Within SevenNet-l3i5 (machine-learned potential), K4Na2AsP (space group P-6m2, #187) is found to have a cell volume V of 256.5 Å³ and a number of formula units Z of 1.